Computed values

According to the study of a defect (r2SCAN+rVV10, against HSE06's band edges), a native Se interstitial in Ag2MgGeSe4 (space group I-4, tetragonal) has a defect formation energy at mid-gap under the most favorable growth conditions of 1.10 eV and an interstitial formation energy at mid-gap (elemental reference) of 1.09 eV.
According to the study of a defect (r2SCAN, against HSE06's band edges), C at an interstitial site in Cu2CdGeTe2S2 (space group C2, monoclinic) has a defect formation energy at mid-gap under the most favorable growth conditions of 3.77 eV and an interstitial formation energy at mid-gap (elemental reference) of 3.77 eV.
According to the study of a defect (r2SCAN, against HSE06's band edges), P on S's site in HgZn3S4 (space group Pmn21) has a defect formation energy at mid-gap under the most favorable growth conditions of 1.35 eV.
According to the study of a defect (r2SCAN, against HSE06's band edges), interstitial Fe in monoclinic HfO2 (space group P21/c) has a defect formation energy at mid-gap under the most favorable growth conditions of 2.51 eV and an interstitial formation energy at mid-gap (elemental reference) of 2.51 eV.
According to the study of a defect (r2SCAN, against HSE06's band edges), H at an interstitial site in NaRhS2 (space group P-3m1, trigonal) has a defect formation energy at mid-gap under the most favorable growth conditions of 1.91 eV.
According to the study of a defect (r2SCAN+rVV10, against HSE06's band edges), a Fe substitutional on In in CuAu-I ordered InGaAs2 (space group P-4m2, tetragonal) has a defect formation energy at mid-gap under the most favorable growth conditions of 0.95 eV.
At the the study of a defect (r2SCAN+rVV10, against HSE06's band edges) level, a Li substitutional on Mg in Mg3RuI8 (space group P-3m1, trigonal) shows a defect formation energy at mid-gap under the most favorable growth conditions of -0.43 eV.
According to the study of a defect (r2SCAN, against HSE06's band edges), a P substitutional on S in TlDyS2 (space group R-3m, rhombohedral) has a defect formation energy at mid-gap under the most favorable growth conditions of 0.45 eV.
At the the study of a defect (r2SCAN, against HSE06's band edges) level, Na at an interstitial site in BaLaAlTiO6 (space group P4mm, tetragonal) shows a defect formation energy at mid-gap under the most favorable growth conditions of 2.56 eV and an E_f(Na_i) at EF = E_VBM + Eg/2 with μ_Na at its elemental value of 2.37 eV.